BaRu2C2 [I4/mmm] by MS1 → unit cell volume 164.1 Å³, number of formula units Z 2, volume per atom 16.41 Å³
CsHS3 [P21] by PBEsol → volume of the conventional unit cell (10 atoms) 267.1 Å³
Hg3Mg4S3Te4 [R3m, no. 160] by PET-OMat-S (machine-learned potential) → unit cell volume (hexagonal axes, 42 atoms) 1285 Å³
PbH2CdO2Cl2 [P3m1, no. 156] by PBEsol → volume of the conventional unit cell 130.0 Å³, number of atoms in the cell 8
CdZn3S4 [P3m1] by LDA → volume of the conventional unit cell 160.1 Å³, number of formula units Z 1
ZrVRu2 [Fm-3m] by SCAN → cell volume V (Z = 4) 243.3 Å³
wurtzite ZnS [P63mc, no. 186] by LDA → cell volume 75.88 Å³, number of atoms in the cell 4, volume per atom 18.97 Å³
InAl3C3 [P-6m2, no. 187] by PBE → conventional cell volume (7 atoms) 96.90 Å³, volume per atom 13.84 Å³
L12 NbRu3 [Pm-3m, no. 221] by PBE → unit cell volume (Z = 1) 58.91 Å³, volume per atom 14.73 Å³
MnPd15Se32 [P-1, no. 2] by r2SCAN → unit cell volume (48 atoms) 1009 Å³
In3Al2GaN6 [Cm, no. 8] by PBE → volume of the unit cell (24 atoms) 320.1 Å³
C7Si5 [Pm] by GFN1-xTB (tight binding) → unit cell volume 121.0 Å³, number of formula units Z 1
TiSiGe [F222] by PBEsol → unit cell volume 352.1 Å³, number of formula units Z 8
Li2La2GaSi2 [Cmc21] by PBEsol → conventional cell volume (28 atoms) 588.9 Å³
NaNbO2F2 [P21, no. 4] by r²SCANh → cell volume V (Z = 2) 157.4 Å³
2H-VS2 by r²SCAN+rVV10 → unit cell volume (6 atoms) 106.4 Å³
Sr4ZnCdSi4O2S12 [P-4, no. 81] by r²SCAN+rVV10 → unit cell volume 541.7 Å³, number of formula units Z 1
Ta4WMo [Amm2] by PET-OMat-S (machine-learned potential) → unit cell volume 208.8 Å³, number of formula units Z 2
Sn(SeO3)2 [P21/c, no. 14] by r2SCAN → volume of the unit cell 270.7 Å³, number of formula units Z 2
MoSi2-type Ti2Pd by r2SCAN → unit cell volume 95.58 Å³, number of atoms in the cell 6
PtAs2 [Pa-3] by BLYP → cell volume (12 atoms) 237.2 Å³
WZrS2Te2 [P-6m2, no. 187] by optB88-vdW → cell volume V (Z = 1) 140.3 Å³
(C6O2Cl4)(Cl2) [C2/m] by r²SCAN+D4 → volume of the conventional unit cell (28 atoms) 540.7 Å³
Sc2MnRh3 [P-3m1, no. 164] by r2SCAN → unit-cell volume (Z = 1) 93.84 Å³
LaCuSb [P63/mmc, no. 194] by N12 → unit-cell volume 141.4 Å³, number of atoms in the cell 6, volume per atom 23.57 Å³
spinel CoRh2S4 by r²SCAN+rVV10 → unit cell volume 935.2 Å³, number of formula units Z 8
Ni3In2Pb [P6/mmm, no. 191] by r²SCAN+rVV10 → unit-cell volume 103.4 Å³, number of atoms in the cell 6
Ba2TiSe4 [I4/mmm] by PBEsol → unit-cell volume (14 atoms) 390.1 Å³
Lu4PdGe8 [Pmm2, no. 25] by LDA → cell volume (13 atoms) 242.9 Å³, volume per atom 18.69 Å³
FeRhSi2 [P4/mmm] by MACE-MPA-0 (machine-learned potential) → unit cell volume (4 atoms) 46.86 Å³
V3Mo3C4 [Amm2] by PBE → unit cell volume 204.6 Å³, number of atoms in the cell 20
cubic perovskite RbZnF3 [Pm-3m, no. 221] by PBEsol → volume of the conventional unit cell (5 atoms) 69.46 Å³